Zn2LaTaN4 (I-4m2) by DFT (PBEsol) => volume of the unit cell (Z = 2) 206.8 Å³